* TiVCr (space group I4mm): DFT (r2SCAN) plasma frequency ω$_p$ 4.02 eV, rms Fermi velocity ⟨v_F²⟩^(1/2) 3.15 ×10⁵ m/s, ρ$_0$ × λ 10.1 ×10⁻¹⁶ Ω m², ω$_p$,min 2.87 eV, maximum Drude plasma frequency 4.49 eV, resistivity–mean free path product along the best axis 7.86 ×10⁻¹⁶ Ω m²
* In$_3$AlP$_3$As (space group P3m1), -0.75% biaxial strain in the (0001) plane: r²SCAN+D4 theoretical bandgap 1.11 eV
* PbZr$_3$O$_4$F$_6$ (space group Fm$\bar{3}$m), positive charge carriers (holes): r²SCAN + spin-orbit coupling Seebeck coefficient α for a doping density of 1e+18/cm³ at 900 K 616 μV/K, Seebeck coefficient α for a doping density of 1e+19/cm³ at 900 K 418 μV/K, Seebeck coefficient α for a doping density of 1e+20/cm³ at 900 K 226 μV/K, Seebeck coefficient α for a doping density of 1e+21/cm³ at 900 K 78 μV/K
* SrMnPoO$_6$ (space group P312): DFT (r2SCAN) volume per atom 14.2 A^3/atom
* RhSbSe (space group P2$_1$3), substitutional nitrogen on the selenium site: r²SCAN with HSE06 band edges E$_{ZPL}$ (electron capture, initial charge 0) 0.64 eV, Franck–Condon relaxation energy on electron trapping by the 0 charge state 0.41 eV, mean phonon energy ħω for electron capture at q = 0 23 meV, lower bound on the Huang–Rhys factor S for electron capture in charge state 0 18.2, classical electron capture barrier for charge state 0 0.03 eV
* TiGeSb (space group P4/nmm): DFT (r2SCAN) shear modulus 86 GPa, Young's modulus (Y) 203 GPa
* Mn$_7$O$_8$ (space group Fm$\bar{3}$m): hybrid DFT (HSE06) theoretical bandgap 2.25 eV
* YMnO$_3$ (space group P6$_3$cm): DFT (PBEsol) shear modulus 74 GPa, Young's modulus (Y) 192 GPa
* Ir$_6$InB$_5$ (space group C2/m): DFT (r2SCAN) real part of the dielectric function at 633 nm 5.8, Im(ε) at 633 nm 21
* PdF$_4$ (space group P2/c): r²SCAN+rVV10 electron band mass 4.50 m₀
* isoferroplatinum (FePt$_3$), (111) surface plane, FePt$_3$-terminated, with FePt$_3$ beneath: DFT (r2SCAN) directionally averaged tensile surface stress 3.5 N/m
* Fr$_3$ZnH$_5$ (space group I4/mcm): DFT (r2SCAN) theoretical bandgap 2.85 eV
* CaMg$_2$Zn$_6$ (space group Immm): DFT (r2SCAN) average QTAIM charge of Ca 1.33 e, average QTAIM charge of Mg 1.54 e, average QTAIM charge of Zn -0.73 e
* amorphous Na2Si2O5, Ti on Si's site: hybrid DFT (HSE06) (remark: this method failed its lab check; a learned potential made the glass; HSE06 spreads holes too much in silica) standard deviation of the thermodynamic transition level ε(0/-1) with respect to the VBM, over sites 0.10 eV
* Mg$_2$Cd$_8$Sb$_3$As$_{17}$ (space group C2), (31$\bar{5}$) surface plane: r²SCAN+rVV10 (remark: may be polar) γ$_{surf}$ 0.66 J m⁻²
* Ta4WSe10 (space group R3m): r²SCAN+rVV10 ρ$_{calc}$ 8.597 g cm⁻³, average nearest-neighbor distance ⟨d$_{NN}$⟩ 2.581 angstrom, lattice constant a 3.423 angstrom, cell parameter along the c axis 96.94 angstrom, average nearest-neighbor distance at the 6-coordinate Ta site 2.587 angstrom
* Y$_2$Ni$_5$Zn$_5$ (space group Pmmm): DFT (r2SCAN) interband ε$_2$ at 3 eV 13, interband ε$_2$ at 5 eV 5.6
* amorphous Si70Zn24Al6 oxide: r²SCAN+rVV10 (remark: a learned potential made the glass) Cahill minimum lattice thermal conductivity at room temperature 0.92 W/(m·K), high-temperature limit of the Cahill-Pohl minimum thermal conductivity 1.0 W/(m·K), longitudinal acoustic (LA) sound velocity v$_{LA}$ 5.04 km/s, transverse elastic wave velocity 2.92 km/s
* Ni2SnO4 (space group Fd-3m): mBEEF (remark: not the ground state; doubtful: it includes the strain energy of another functional's geometry) ΔH$_f$ -1.42 eV atom⁻¹
* CaLaFe$_2$Ge$_4$ (space group P1): DFT (r2SCAN) number of 5d electrons per lanthanum atom in filled states 2.3, occupied La 5d band centre relative to E$_F$ -2.64 eV, number of 4f electrons per lanthanum atom in filled states 0.2, occupied La 4f band centre relative to E$_F$ -1.65 eV, number of 3d electrons per iron atom in filled states 6.8, occupied Fe 3d band centre relative to E$_F$ -2.53 eV
* YLuAl2O6 (space group R-3, no. 148): mBEEF volume per atom 12.4 A^3/atom
* Ta$_2$FePtSn$_2$ (space group I$\bar{4}$2d), free carriers (electrons): HSE06 + spin-orbit coupling Seebeck coefficient α for a doping density of 1e+18/cm³ at 600 K -594 μV/K, Seebeck coefficient α for a doping density of 1e+19/cm³ at 600 K -397 μV/K, Seebeck coefficient α for a doping density of 1e+20/cm³ at 600 K -212 μV/K, Seebeck coefficient α for a doping density of 1e+21/cm³ at 600 K -93 μV/K
* CuBO$_2$ (space group I$\bar{4}$2d), substitutional nickel on the copper site: r²SCAN with HSE06 band edges no. of unpaired electrons for defect charge +1 2, no. of unpaired electrons for defect charge 0 1
* C8H3B2Br4MnO3 (space group P-1): DFT (r2SCAN) non-SOC r2SCAN band gap 2.99 eV
* BaRuTeO6 (space group P312): r²SCAN and HSE06 maximum thickness-shear electromechanical coupling coefficient k² 0.7 %, maximum clamped-film piezoelectric constant e$_{31}$,f 0.28 C m⁻², highest piezoelectric harvester figure of merit 0.73 GPa
* CsRb$_3$Cr$_2$O$_8$ (space group P$\bar{3}$m1): DFT (r2SCAN) electron effective mass in the ab plane 6.3 m₀, m$_e$* along c 7.2 m₀
* KVHFBr$_2$ (space group Pmmm): DFT (PBEsol) ΔH$_f$ -1.37 eV atom⁻¹
* V$_3$Mn$_2$Ni (space group P4/mmm): DFT (r2SCAN) ΔH$_f$ -0.13 eV atom⁻¹
* RbZnBe$_3$F$_9$ (space group P$\bar{6}$c2), fluorine monovacancy, site 12l at 0.08 0.42 0.12: r²SCAN with HSE06 band edges donor level (0/+) above E$_v$ 6.32 eV, donor level (0/+) below E$_c$ 2.49 eV, acceptor level (-/0) above E$_v$ 6.48 eV, acceptor level (-/0) below E$_c$ 2.32 eV
* a-Si$_{33.33}$O$_{66.67}$, substitutional selenium on the silicon site: hybrid DFT (HSE06) (remark: this method missed its lab check; a learned potential made the glass; HSE06 spreads holes too much in silica; often inside a band) standard deviation of the site distribution of vertical levels for the 0 to -1 transition, referenced to the valence band top 0.29 eV
* famatinite-type Cu$_3$AsSe$_4$, +1.6% uniaxial strain along [001], other dimensions held: PET-OMAD-S (machine-learned potential) lowest Γ-point phonon frequency excluding acoustic modes (imaginary reported as negative) 62.32 1/cm
* KLi$_2$Sb (space group R3m): hybrid DFT (HSE06) theoretical smallest valence-to-conduction band gap at the same k-point 1.022 eV